Simulation summary

We ran r2SCAN meta-GGA on NaBaB₉O₁₅ in R3c and found that its hole mass (in the ab plane) is 29 m_e and its hole mass (along c) is 16 m_e. We ran r2SCAN meta-GGA on Ag₂BiAsS₄ in Imma and found that its hole mass (along c) is 0.16 m_e, its hole mass (along a) is 0.96 m_e and its hole mass (along b) is 1.1 m_e. We ran r2SCAN meta-GGA on GeP₇ in P2₁/c and found that its hole mass (along b) is 0.39 m_e, its hole mass (at 2° from [10−1]) is 0.51 m_e and its hole mass (at 20° from [101]) is 2.1 m_e. We ran r2SCAN+rVV10 on Cs₂Hg₂PdCl₈ in C2/m and found that its hole mass (at 3° from c) is 6.7 m_e, its hole mass (along b) is 12 m_e and its hole mass (at 3° from the normal to the bc plane) is 24 m_e. We ran r2SCAN meta-GGA on ZnPbP₁₄ in Pnma and found that its hole mass (along c) is 0.70 m_e, its hole mass (along a) is 1.6 m_e and its hole mass (along b) is 1.7 m_e. When BaV₂O₄(SeO₃)₂·H₂O in P2₁/c is calculated with r2SCAN meta-GGA, the hole mass (normal to the ab plane) is 6.8 m_e, the hole mass (along b) is 8.7 m_e and the hole mass (along a) is 44 m_e. When Ba₂MgBi₂ in Ibam is calculated with r2SCAN+rVV10, the hole mass (along c) is 0.35 m_e, the hole mass (along b) is 0.43 m_e and the hole mass (along a) is 1.1 m_e. We ran r2SCAN+rVV10 on Cs2PSe5 in P-1 and found that its hole mass (at 21° from the normal to the ac plane) is 1.2 m_e, its hole mass (at 15° from [011]) is 2.8 m_e and its hole mass (normal to the bc plane) is 17 m_e.